## Ni$_2$Fe$_2$Pd$_3$ (space group Cm)
GGA-PBEsol results
cell volume (Z = 2): 177.8 Å³

## sodium tetrahydrogallate (NaGaH$_4$) (space group I4$_1$/a)
r²SCAN results
cell volume: 280.8 Å³
number of atoms in the cell: 24

## HfMo$_2$Mn (space group P3m1)
r²SCAN results
cell volume: 200.9 Å³
number of formula units Z: 3

## Li13Zn11N12 (space group P1)
r²SCAN results
cell volume: 342.7 Å³
number of atoms in the cell: 36

## TaWO$_4$ (space group P-42$_1$m)
r²SCAN results
cell volume: 138.4 Å³
number of formula units Z: 2
volume per atom: 11.53 Å³

## cobalt(II) telluride (CoTe) (space group P4/nmm)
r2SCAN+rVV10 results
cell volume: 83.04 Å³
number of formula units Z: 2

## U$_2$TaC$_3$ (space group P-3m1)
GGA-PBE results
cell volume: 80.76 Å³
number of formula units Z: 1
volume per atom: 13.46 Å³

## ZrPtSe$_4$ (space group P2/m)
DFT-LDA results
cell volume: 128.9 Å³
number of formula units Z: 1